Calculated properties

r2SCAN+U predicts that SrNi(SeO4)2 (R-3) (temperature: 300 K) has a κ_lat of 1.6 W m-1 K-1, an isotopically pure lattice thermal conductivity of 1.6 W m-1 K-1, a lattice thermal conductivity at a crystallite size of 100 nm of 1.5 W m-1 K-1, a phonon thermal diffusivity of 0.67 mm²/s, a volumetric heat capacity at constant volume of 2.42 MJ/(m³ K) and a heat-capacity-weighted relative anharmonic linewidth (% of phonon frequency) of 3.9. HSE06 gives antimony replacing silicon at the interface between type-B CoSi2(111) and Si(111) (1.95×10¹⁴ cm⁻²) (remark: the contact is strongly strained; a lone dopant may differ; an idealized interface; the same calculation in r2SCAN failed its lab check) a segregation energy from bulk Si of -0.88 eV, an energy of segregation to the interface from within CoSi2 of -0.95 eV and a partitioning energy (bulk CoSi2 minus bulk Si) of 0.07 eV. r2SCAN+rVV10 gives PtIr2Te6 (C2/m) (remark: metallic, and in good metals electrons carry most of the heat) a bulk-to-shear modulus ratio of 2.39, a longitudinal elastic wave velocity (v_l) of 3.75 km s⁻¹, a transverse sound velocity of 1.94 km s⁻¹, an average speed of sound of 2.17 km s⁻¹, a Debye temperature of 223 K and a minimum lattice thermal conductivity of 0.50 W m-1 K-1. PBEsol predicts that ordered Ni2Ge0.5Si0.5 (P4/mmm) has a near-Fermi-level density of states (DOS, window half-width ≈ 0.4 eV) of 0.430 states/eV per atom. r2SCAN+SOC predicts that n-type carriers in CoAuS2 (R-3m) (remark: The undoped crystal's own electrons and holes change the coefficient by 10 μV/K or more up to 10¹⁹ per cm³ at 600 K and up to 10²⁰ at 900 K, and the second set's often at heavier doping and lower temperature too. Those values hang on the gap, and on giving electrons and holes the same relaxation time. r2SCAN usually makes a gap too narrow. HSE06 gives these bands a gap of 1.19 eV) has a 300 K Seebeck coefficient when doped to 1e+18 carriers per cubic centimeter of -578 μV K⁻¹, a 300 K Seebeck coefficient when doped to 1e+19 carriers per cubic centimeter of -381 μV K⁻¹, a 300 K Seebeck coefficient when doped to 1e+20 carriers per cubic centimeter of -193 μV K⁻¹ and a 300 K Seebeck coefficient when doped to 1e+21 carriers per cubic centimeter of -64 μV K⁻¹. HSE06 gives the Ba8ZrTi7O24 (110) surface (I4mm) (outermost layer a half layer of O, subsurface Ba4Ti4O4, from the bulk band edges) a surface electron affinity (EA) of 2.61 eV. r²SCAN predicts that the elemental erbium (0001) surface (P6_3/mmc) (outermost layer Er, subsurface Er) has a change in distance of the outermost Er atoms from the slab midplane on relaxation of -0.06 Å. r²SCAN predicts that Y5Pd4Al (P4/mmm) has an interband ε_2 at 0.5 eV of 70, an interband ε_2 at 0.75 eV of 35, an interband ε_2 at 1 eV of 19, an interband ε_2 at 1.25 eV of 17, an interband ε_2 at 1.5 eV of 16 and an interband ε_2 at 2 eV of 12.